First-principles data

Calculations on Nb4Te3 (#166) with optB88-vdW yield a cell volume (hexagonal axes) of 470.3 Å³ and a number of formula units Z of 3.
With r2SCAN+rVV10, we obtain for RbZnSbBr6 (#149) a cell volume (Z = 1) of 315.6 Å³.